[r²SCAN+rVV10 and r²SCAN] W2MoTe4Se2 (P3m1): directionally averaged high-frequency permittivity = 13.38